Calculated properties

compound & symmetry & system & theory & remark & result \\
\hline
Pt2CsSe3 & R-3m & electron carriers & HSE06 + spin-orbit coupling & - & thermopower at 300 K for a doping level of 1e+18 cm⁻³ -489 μV K⁻¹; thermopower at 300 K for a doping level of 1e+19 cm⁻³ -294 μV K⁻¹; thermopower at 300 K for a doping level of 1e+20 cm⁻³ -122 μV K⁻¹; thermopower at 300 K for a doping level of 1e+21 cm⁻³ -31 μV K⁻¹ \\
NdTlS2 & R-3m & valence-band holes & HSE06 & - & thermopower at 300 K for a doping level of 1e+18 cm⁻³ 355 μV K⁻¹; thermopower at 300 K for a doping level of 1e+19 cm⁻³ 170 μV K⁻¹; thermopower at 300 K for a doping level of 1e+20 cm⁻³ 51 μV K⁻¹ \\
As2P & C2/m & electrons & r²SCAN + spin-orbit coupling & The undoped crystal's own electrons and holes change the coefficient by 10 μV/K or more up to 10¹⁸ per cm³ at 900 K, and the second set's often at heavier doping and lower temperature too. Those values hang on the gap, and on giving electrons and holes the same relaxation time. r2SCAN usually makes a gap too narrow. HSE06 gives these bands a gap of 1.47 eV & thermopower at 300 K for a doping level of 1e+18 cm⁻³ -497 μV K⁻¹; thermopower at 300 K for a doping level of 1e+19 cm⁻³ -308 μV K⁻¹; thermopower at 300 K for a doping level of 1e+20 cm⁻³ -145 μV K⁻¹; thermopower at 300 K for a doping level of 1e+21 cm⁻³ -40 μV K⁻¹ \\
LiGaN4H8 & P2_1 & electron carriers & HSE06 + spin-orbit coupling & - & thermopower at 300 K for a doping level of 1e+18 cm⁻³ -397 μV K⁻¹; thermopower at 300 K for a doping level of 1e+19 cm⁻³ -207 μV K⁻¹; thermopower at 300 K for a doping level of 1e+20 cm⁻³ -65 μV K⁻¹ \\
cubic antiperovskite BiSr3N & - & valence-band holes & HSE06 + spin-orbit coupling & - & thermopower at 300 K for a doping level of 1e+18 cm⁻³ 318 μV K⁻¹; thermopower at 300 K for a doping level of 1e+19 cm⁻³ 141 μV K⁻¹; thermopower at 300 K for a doping level of 1e+20 cm⁻³ 43 μV K⁻¹ \\
Mg(NO3)2·2H2O & P21/c & electrons & r²SCAN + spin-orbit coupling & - & thermopower at 300 K for a doping level of 1e+18 cm⁻³ -692 μV K⁻¹; thermopower at 300 K for a doping level of 1e+19 cm⁻³ -494 μV K⁻¹; thermopower at 300 K for a doping level of 1e+20 cm⁻³ -298 μV K⁻¹; thermopower at 300 K for a doping level of 1e+21 cm⁻³ -121 μV K⁻¹ \\
Pb2BO3Br & P321 & valence-band holes & r²SCAN + spin-orbit coupling & - & thermopower at 300 K for a doping level of 1e+18 cm⁻³ 638 μV K⁻¹; thermopower at 300 K for a doping level of 1e+19 cm⁻³ 441 μV K⁻¹; thermopower at 300 K for a doping level of 1e+20 cm⁻³ 253 μV K⁻¹; thermopower at 300 K for a doping level of 1e+21 cm⁻³ 110 μV K⁻¹ \\
antifluorite SnCa2 & - & electron carriers & r²SCAN + spin-orbit coupling & The undoped crystal's own electrons and holes change the coefficient by 10 μV/K or more up to 10¹⁹ per cm³ at 900 K, and the second set's often at heavier doping and lower temperature too. Those values hang on the gap, and on giving electrons and holes the same relaxation time. r2SCAN usually makes a gap too narrow. HSE06 gives these bands a gap of 0.93 eV & thermopower at 300 K for a doping level of 1e+18 cm⁻³ -482 μV K⁻¹; thermopower at 300 K for a doping level of 1e+19 cm⁻³ -287 μV K⁻¹; thermopower at 300 K for a doping level of 1e+20 cm⁻³ -118 μV K⁻¹; thermopower at 300 K for a doping level of 1e+21 cm⁻³ -34 μV K⁻¹ \\
BaCa(BO3)F & Cm & electrons & r²SCAN + spin-orbit coupling & - & thermopower at 300 K for a doping level of 1e+18 cm⁻³ -420 μV K⁻¹; thermopower at 300 K for a doping level of 1e+19 cm⁻³ -228 μV K⁻¹; thermopower at 300 K for a doping level of 1e+20 cm⁻³ -76 μV K⁻¹ \\
CuBC4N4 & P-43m & holes & r²SCAN + spin-orbit coupling & The holes are so heavy that they may hop rather than move in bands, which the calculation assumes & thermopower at 300 K for a doping level of 1e+18 cm⁻³ 805 μV K⁻¹; thermopower at 300 K for a doping level of 1e+19 cm⁻³ 607 μV K⁻¹; thermopower at 300 K for a doping level of 1e+20 cm⁻³ 409 μV K⁻¹; thermopower at 300 K for a doping level of 1e+21 cm⁻³ 215 μV K⁻¹ \\
ZnSr2F6 & Cmce & electron carriers & HSE06 + spin-orbit coupling & - & thermopower at 300 K for a doping level of 1e+18 cm⁻³ -430 μV K⁻¹; thermopower at 300 K for a doping level of 1e+19 cm⁻³ -237 μV K⁻¹; thermopower at 300 K for a doping level of 1e+20 cm⁻³ -82 μV K⁻¹; thermopower at 300 K for a doping level of 1e+21 cm⁻³ -19 μV K⁻¹ \\
Al7BN8 & Cm & holes & r²SCAN + spin-orbit coupling & - & thermopower at 300 K for a doping level of 1e+18 cm⁻³ 566 μV K⁻¹; thermopower at 300 K for a doping level of 1e+19 cm⁻³ 369 μV K⁻¹; thermopower at 300 K for a doping level of 1e+20 cm⁻³ 184 μV K⁻¹; thermopower at 300 K for a doping level of 1e+21 cm⁻³ 88 μV K⁻¹ \\
defect chalcopyrite Ga2CdS4 & I-4 & electron carriers & r²SCAN + spin-orbit coupling & - & thermopower at 300 K for a doping level of 1e+18 cm⁻³ -311 μV K⁻¹; thermopower at 300 K for a doping level of 1e+19 cm⁻³ -134 μV K⁻¹; thermopower at 300 K for a doping level of 1e+20 cm⁻³ -36 μV K⁻¹ \\
Li3As & P6_3/mmc & electron carriers & r²SCAN + spin-orbit coupling & The undoped crystal's own electrons and holes change the coefficient by 10 μV/K or more up to 10¹⁸ per cm³ at 900 K, and the second set's often at heavier doping and lower temperature too. Those values hang on the gap, and on giving electrons and holes the same relaxation time. r2SCAN usually makes a gap too narrow. HSE06 gives these bands a gap of 1.08 eV & thermopower at 300 K for a doping level of 1e+18 cm⁻³ -402 μV K⁻¹; thermopower at 300 K for a doping level of 1e+19 cm⁻³ -211 μV K⁻¹; thermopower at 300 K for a doping level of 1e+20 cm⁻³ -68 μV K⁻¹ \\
GaLa5Se8 & I-4 & electron carriers & HSE06 + spin-orbit coupling & - & thermopower at 300 K for a doping level of 1e+18 cm⁻³ -428 μV K⁻¹; thermopower at 300 K for a doping level of 1e+19 cm⁻³ -236 μV K⁻¹; thermopower at 300 K for a doping level of 1e+20 cm⁻³ -85 μV K⁻¹; thermopower at 300 K for a doping level of 1e+21 cm⁻³ -57 μV K⁻¹ \\
MoP4 & C2/c & valence-band holes & r²SCAN + spin-orbit coupling & The undoped crystal's own electrons and holes change the coefficient by 10 μV/K or more up to 10²⁰ per cm³ at 300 K, up to 10²⁰ at 600 K and up to 10²⁰ at 900 K, and the second set's often at heavier doping and lower temperature too. Those values, of which some even have their sign reversed, hang on the overlap, and on giving electrons and holes the same relaxation time. r2SCAN can close a real gap. HSE06 gives these bands a gap of 0.03 eV & thermopower at 300 K for a doping level of 1e+18 cm⁻³ -14 μV K⁻¹; thermopower at 300 K for a doping level of 1e+19 cm⁻³ -13 μV K⁻¹; thermopower at 300 K for a doping level of 1e+20 cm⁻³ 0 μV K⁻¹; thermopower at 300 K for a doping level of 1e+21 cm⁻³ 22 μV K⁻¹ \\
ZnIn2GeN4 & I-42m & holes & r²SCAN + spin-orbit coupling & The undoped crystal's own electrons and holes change the coefficient by 10 μV/K or more up to 10¹⁹ per cm³ at 900 K, and the second set's often at heavier doping and lower temperature too. Those values hang on the gap, and on giving electrons and holes the same relaxation time. r2SCAN usually makes a gap too narrow. HSE06 gives these bands a gap of 1.54 eV & thermopower at 300 K for a doping level of 1e+18 cm⁻³ 613 μV K⁻¹; thermopower at 300 K for a doping level of 1e+19 cm⁻³ 417 μV K⁻¹; thermopower at 300 K for a doping level of 1e+20 cm⁻³ 238 μV K⁻¹; thermopower at 300 K for a doping level of 1e+21 cm⁻³ 110 μV K⁻¹ \\
NbMgLaSrO6 & I-4 & electron carriers & HSE06 + spin-orbit coupling & - & thermopower at 300 K for a doping level of 1e+18 cm⁻³ -710 μV K⁻¹; thermopower at 300 K for a doping level of 1e+19 cm⁻³ -512 μV K⁻¹; thermopower at 300 K for a doping level of 1e+20 cm⁻³ -315 μV K⁻¹; thermopower at 300 K for a doping level of 1e+21 cm⁻³ -131 μV K⁻¹ \\
SrAgP & P63/mmc & electrons & HSE06 + spin-orbit coupling & - & thermopower at 300 K for a doping level of 1e+18 cm⁻³ -518 μV K⁻¹; thermopower at 300 K for a doping level of 1e+19 cm⁻³ -350 μV K⁻¹; thermopower at 300 K for a doping level of 1e+20 cm⁻³ -221 μV K⁻¹; thermopower at 300 K for a doping level of 1e+21 cm⁻³ -93 μV K⁻¹ \\
Zn2Al2S5 & P21 & electrons & r²SCAN + spin-orbit coupling & - & thermopower at 300 K for a doping level of 1e+18 cm⁻³ -336 μV K⁻¹; thermopower at 300 K for a doping level of 1e+19 cm⁻³ -155 μV K⁻¹; thermopower at 300 K for a doping level of 1e+20 cm⁻³ -77 μV K⁻¹ \\
MgS & R3m & holes & HSE06 + spin-orbit coupling & - & thermopower at 300 K for a doping level of 1e+18 cm⁻³ 586 μV K⁻¹; thermopower at 300 K for a doping level of 1e+19 cm⁻³ 390 μV K⁻¹; thermopower at 300 K for a doping level of 1e+20 cm⁻³ 214 μV K⁻¹; thermopower at 300 K for a doping level of 1e+21 cm⁻³ 103 μV K⁻¹ \\
TiCs2F6 & Fm-3m & valence-band holes & r²SCAN + spin-orbit coupling & The holes are so heavy that they may hop rather than move in bands, which the calculation assumes & thermopower at 300 K for a doping level of 1e+18 cm⁻³ 884 μV K⁻¹; thermopower at 300 K for a doping level of 1e+19 cm⁻³ 686 μV K⁻¹; thermopower at 300 K for a doping level of 1e+20 cm⁻³ 487 μV K⁻¹; thermopower at 300 K for a doping level of 1e+21 cm⁻³ 288 μV K⁻¹ \\
AuScGe & P6_3mc & valence-band holes & r²SCAN + spin-orbit coupling & The undoped crystal's own electrons and holes change the coefficient by 10 μV/K or more up to 10²⁰ per cm³ at 300 K, up to 10²⁰ at 600 K and up to 10²⁰ at 900 K, and the second set's often at heavier doping and lower temperature too. Those values, of which some even have their sign reversed, hang on the overlap, and on giving electrons and holes the same relaxation time. r2SCAN can close a real gap. HSE06 gives these bands no gap & thermopower at 300 K for a doping level of 1e+18 cm⁻³ -6 μV K⁻¹; thermopower at 300 K for a doping level of 1e+19 cm⁻³ -5 μV K⁻¹; thermopower at 300 K for a doping level of 1e+20 cm⁻³ 4 μV K⁻¹; thermopower at 300 K for a doping level of 1e+21 cm⁻³ 13 μV K⁻¹ \\
AgCs2SbCl6 double perovskite & - & electron carriers & HSE06 + spin-orbit coupling & - & thermopower at 300 K for a doping level of 1e+18 cm⁻³ -487 μV K⁻¹; thermopower at 300 K for a doping level of 1e+19 cm⁻³ -291 μV K⁻¹; thermopower at 300 K for a doping level of 1e+20 cm⁻³ -118 μV K⁻¹; thermopower at 300 K for a doping level of 1e+21 cm⁻³ -29 μV K⁻¹ \\
Bi2O3 & Pbcn & valence-band holes & HSE06 + spin-orbit coupling & - & thermopower at 300 K for a doping level of 1e+18 cm⁻³ 632 μV K⁻¹; thermopower at 300 K for a doping level of 1e+19 cm⁻³ 434 μV K⁻¹; thermopower at 300 K for a doping level of 1e+20 cm⁻³ 242 μV K⁻¹; thermopower at 300 K for a doping level of 1e+21 cm⁻³ 74 μV K⁻¹ \\
Bi2Sr2Ba & P-3m1 & electron carriers & r²SCAN + spin-orbit coupling & The undoped crystal's own electrons and holes change the coefficient by 10 μV/K or more up to 10¹⁸ per cm³ at 900 K, and the second set's often at heavier doping and lower temperature too. Those values hang on the gap, and on giving electrons and holes the same relaxation time. r2SCAN usually makes a gap too narrow. HSE06 gives these bands a gap of 1.01 eV & thermopower at 300 K for a doping level of 1e+18 cm⁻³ -537 μV K⁻¹; thermopower at 300 K for a doping level of 1e+19 cm⁻³ -340 μV K⁻¹; thermopower at 300 K for a doping level of 1e+20 cm⁻³ -160 μV K⁻¹; thermopower at 300 K for a doping level of 1e+21 cm⁻³ -56 μV K⁻¹ \\
Pd2Y3Si3 & Cmcm & valence-band holes & r²SCAN + spin-orbit coupling & The undoped crystal's own electrons and holes change the coefficient by 10 μV/K or more up to 10²¹ per cm³ at 300 K, up to 10²¹ at 600 K and up to 10²¹ at 900 K, and the second set's often at heavier doping and lower temperature too. Those values hang on the overlap, and on giving electrons and holes the same relaxation time. HSE06 gives these bands no gap & thermopower at 300 K for a doping level of 1e+18 cm⁻³ 4 μV K⁻¹; thermopower at 300 K for a doping level of 1e+19 cm⁻³ 4 μV K⁻¹; thermopower at 300 K for a doping level of 1e+20 cm⁻³ 4 μV K⁻¹ \\
MoWSe4 & P-6m2 & electron carriers & HSE06 + spin-orbit coupling & - & thermopower at 300 K for a doping level of 1e+18 cm⁻³ -561 μV K⁻¹; thermopower at 300 K for a doping level of 1e+19 cm⁻³ -366 μV K⁻¹; thermopower at 300 K for a doping level of 1e+20 cm⁻³ -192 μV K⁻¹; thermopower at 300 K for a doping level of 1e+21 cm⁻³ -70 μV K⁻¹ \\
Ag2InGaS4 & I-4 & holes & HSE06 + spin-orbit coupling & - & thermopower at 300 K for a doping level of 1e+18 cm⁻³ 546 μV K⁻¹; thermopower at 300 K for a doping level of 1e+19 cm⁻³ 353 μV K⁻¹; thermopower at 300 K for a doping level of 1e+20 cm⁻³ 190 μV K⁻¹; thermopower at 300 K for a doping level of 1e+21 cm⁻³ 77 μV K⁻¹ \\
PdBiSbO6 & P312 & electron carriers & HSE06 + spin-orbit coupling & - & thermopower at 300 K for a doping level of 1e+18 cm⁻³ -399 μV K⁻¹; thermopower at 300 K for a doping level of 1e+19 cm⁻³ -209 μV K⁻¹; thermopower at 300 K for a doping level of 1e+20 cm⁻³ -67 μV K⁻¹ \\
AlSrSiN3 & P2_1 & electron carriers & r²SCAN + spin-orbit coupling & - & thermopower at 300 K for a doping level of 1e+18 cm⁻³ -569 μV K⁻¹; thermopower at 300 K for a doping level of 1e+19 cm⁻³ -375 μV K⁻¹; thermopower at 300 K for a doping level of 1e+20 cm⁻³ -209 μV K⁻¹; thermopower at 300 K for a doping level of 1e+21 cm⁻³ -91 μV K⁻¹ \\
NH4GaF4 & I4/mcm & valence-band holes & HSE06 + spin-orbit coupling & - & thermopower at 300 K for a doping level of 1e+21 cm⁻³ 128 μV K⁻¹ \\